{"compound": "Cu1 Rh3", "space_group": "C2/m", "method": "DFT-r2SCAN", "unscreened Drude plasma energy [eV]": 5.94, "minimum unscreened plasma energy over polarizations [eV]": 3.42, "lowest plasmon energy [eV]": 21.01, "−Re(ε)/Im(ε) at a wavelength of 633 nm": 1.0, "solar absorptance at zero transmittance [%]": 20, "fraction of daylight transmitted by a 10-nm-thick film [%]": 13}
{"compound": "film of Ni3B(011) [Pnma] on Sr2Si(001) [Pnma]", "method": "r²SCAN+rVV10", "remark": "this method failed a lab check: work of separation", "work of separation [J/m2]": 2.66}
{"compound": "Al1 Au4 Ba1", "space_group": "C2/m", "method": "DFT-r2SCAN", "bulk resistivity times mean free path along the axis where the product is largest [×10⁻¹⁶ Ω m²]": 25.6}
{"compound": "Fe2TiV3(PO4)6", "space_group": "P1", "method": "r²SCAN+U", "Vzz(Ti) [×10²¹ V/m²]": -1.13, "Ti quadrupolar asymmetry parameter ηQ": 0.89, "Ti quadrupolar coupling magnitude [MHz]": 6.76, "max. NQR freq. (Ti) [MHz]": 1.32}
{"compound": "NbB3", "space_group": "C2/c", "method": "DFT-r2SCAN", "avg. Bader vol. (Nb) [Å3]": 11.5, "avg. Bader vol. (B) [Å3]": 7.7}
{"compound": "K1 Se3 U1", "space_group": "Pnma", "method": "DFT-HSE06", "computed E_gap [eV]": 1.62}
{"compound": "Ni1 P2 Zr2(11-20)", "space_group": "P6_3/mmc", "system": "3.7 Å film", "method": "DFT-r2SCAN", "mean density of states in a window of roughly ±0.2 eV centred on EF [states/eV per atom]": 0.784}
{"compound": "Cu2 Se4 Si1 Sr1(010)", "space_group": "I222", "method": "DFT-r2SCAN", "surface ionization potential [eV]": 4.99}